| Crystal | Space group | System | Functional | Remark | Result | observed |
|---|---|---|---|---|---|---|
| monoclinic Ta2V2C3 | C2/m | - | r²SCAN | - | average self-force constant of Ta 289 N/m; average self-force constant of V 284 N/m; average self-force constant of C 299 N/m | - |
| triclinic hafnium titanate | P-1 | - | r²SCAN | - | theoretical direct band gap 3.75 eV; theoretical E_g^SOC 3.64 eV | HfTiO4 (orthorhombic, Pbcn): optical gap = 3.42 eV (film, annealed, indirect allowed transition, XPS Hf:Ti 0.38:0.62, optical absorption) |
| monoclinic La2Y2Sc2O9 | Cm | Ti_Y center (5-fold site), 1 out of 4 | HISS | - | theoretical maximum gap around the Fermi energy 4.115 eV; theoretical highest occupied to lowest unoccupied eigenvalue gap 1.393 eV; total magnetic moment per cell 1 μB; maximum local spin moment 0.070 μB | - |
| rock salt strontium oxide | - | C_O center | DD-RSH-CAM | further charges may be stable | (0/+4) CTL above the VBM 3.18 eV; (0/+4) CTL below the CBM 3.21 eV; (−1/0) CTL above the VBM 4.58 eV; (−1/0) CTL below the CBM 1.81 eV; (−2/−1) CTL above the VBM 5.55 eV; (−2/−1) CTL below the CBM 0.84 eV | - |
| GaAs | F-43m | Ar migration by the interstitial mechanism, zinc-blende, charge 0 | HSE06 | - | three-dimensional migration energy 1.07 eV | - |
| glassy 37In2O3–39.7SnO2–23.3WO3 (mol%) | - | - | r2SCAN+rVV10 | a learned potential made the glass | density 6.816 g/cm³; Young modulus 103 GPa; average coordination number of the cations 5.68; average distance between bonded atoms 2.077 Å; energy of formation ΔE_f -1.88 eV atom⁻¹ | - |
| Na3BrI2 | Imm2 | - | PBEsol | - | volume per atom 40.8 Å^3/atom | - |
| monoclinic NaNbS6 | Cc | - | r2SCAN+rVV10 | - | K_0 29 GPa | - |
| triclinic C12H12BN8Tl | P-1 | - | r2SCAN+rVV10 | - | average QTAIM atomic volume of Tl 31.9 Å3; average QTAIM atomic volume of B 1.4 Å3; average QTAIM atomic volume of C 10.2 Å3; average QTAIM atomic volume of N 13.8 Å3; average QTAIM atomic volume of H 6.2 Å3 | - |
| monoclinic Rb4Ge3B6O17 | Cc | - | r²SCAN | - | K_0 43 GPa | - |
| triclinic Sc7V9O24 | P1 | - | r2SCAN+U, with HSE06's ε∞ | - | low-frequency dielectric constant 14.2 | - |
| R-niobium(V) oxide | - | - | HSE06+D3(BJ) | doubtful | reciprocal of the direction-averaged inverse hole effective mass 1.836 m0 | - |